Calculated properties

Calculations on CrFeAs4 [P2/m] with r2SCAN yield a stiffness coefficient c44 of 58.1 GPa, a stiffness coefficient c55 of 108 GPa, a stiffness coefficient c66 of 108 GPa, a stiffness coefficient c15 of -7.5 GPa, a stiffness coefficient c25 of -7.4 GPa and a stiffness coefficient c35 of 16.4 GPa.

Calculations on TmYO2(CN2) [P3m1] with HSE06 (remark: 4f levels left out) yield a computed Eg (direct) of 5.24 eV.

With r2SCAN, we obtain for VW6Mo [P4/mmm] a lightness (L*) of 79, an a* value of 1, a b* of 2 and a chroma in the CIE L*a*b* colour space of 3.

Calculations on CoNb3S6 [P6_322] with r2SCAN yield a logarithmic derivative of the magnetic moment with respect to volume of 0.59 and a bulk modulus of 82.7 GPa.

With PET-MAD-S 1.6 (machine-learned potential), we obtain for CdHg3Te4 [R3m] (under 2 GPa) a mean atomic volume of 33.8 Å³ per atom.

Calculations on P6/mmm TaB2(10-12) on P4/nmm SrTiN2(001) with r2SCAN+rVV10 (remark: this method failed a lab check: work of separation) yield a work of separation (WoS) of 1.94 J/m2.

With PBEsol+DMFT at 600 K with a fixed double counting, we obtain for FeNi3Al4 [Im-3m] (double counting: fixed, kelvin: 600) a magnetic-ion character at the poorer band edge in DMFT, set to 0 if gapless or if a wide band determines the gap of 0.00 %.

Calculations on Cs2USeBr5 [I4mm] with r2SCAN+U yield a magnetic moment per atom of 0.00 μB per atom.

Calculations on C17H17N3O [P21] with HSE06 yield a computed energy band gap of 4.49 eV.

With PBEsol, we obtain for Ta4VWMn2 [P4/mmm] (+2% biaxial strain in the (001) plane) a DOS within ~0.2 eV of EF of 0.725 states/eV per atom, an E_strained − E_unstrained of 15.36 meV atom⁻¹ and a mean in-plane stress (negative in compression) of 8.107 GPa.

With r2SCAN, we obtain for La2YAg [I4/mmm] a mean atomic volume of 30.8 Å³ per atom.

With r2SCAN, we obtain for huntite-type YGa3(BO3)4 [R32] an αe of 3.07, an electron polaron binding energy of 172 meV, an electron-polaron mass m_pol of 1.1 m0 and an average longitudinal optical (LO) phonon energy of 54 meV.

Calculations on Mg2Zn2Se3Te [Cm] with MACE-MPA-0 (machine-learned potential) yield a mean atomic volume of 27.0 Å³ per atom.

With r2SCAN+D3(BJ), we obtain for an ultrathin sheet of Ta2WS5Se [Cm] (1 monolayer) a cleaving energy of 0.47 J/m2.

With r2SCAN, we obtain for CaRhAl [Pbcm] a mean atomic volume of 20.2 Å³ per atom.

With r2SCAN+rVV10, we obtain for La3SnS6 [Cmc2_1] a Vzz at the Sn nucleus of 4.09 ×10²¹ V/m² and a Sn-site field-gradient asymmetry parameter of 0.94.